Simulation summary

Au3 Ba1 Bi3 in P63/m, hexagonal by PET-MAD-S 1.6 (machine-learned potential) → cell volume (Z = 2) 401.6 Å³, volume per atom 28.69 Å³